First-principles data

TaNiGe2 (I4/mmm) / DFT (PBE) / conventional cell volume 121.1 Å³ / number of formula units Z 2
ordered Ga₀.₈Al₀.₂N (P6₃mc) / DFT (r2SCAN) / unit-cell volume (20 atoms) 223.6 Å³
VTiLiO₅ (Aem2) / DFT (r2SCAN) / volume of the conventional unit cell 383.4 Å³ / number of atoms in the cell 32
PdCoFe₆ (Amm2) / MACE-MPA-0 (machine-learned potential) / volume of the conventional unit cell (16 atoms) 197.7 Å³
HfYN (P6̄m2) / SevenNet-l3i5 (machine-learned potential) / unit cell volume 107.3 Å³ / number of atoms in the cell 6 / volume per atom 17.89 Å³
YK₂Te₂F (Cmmm) / BLYP / unit cell volume 400.7 Å³ / number of atoms in the cell 12
In₂H₂IBr₃ (P3m1) / optB88-vdW / unit-cell volume (Z = 1) 185.4 Å³
InAl2BN4 (Cm) / MACE-MPA-0 (machine-learned potential) / volume of the conventional unit cell (16 atoms) 172.0 Å³ / volume per atom 10.75 Å³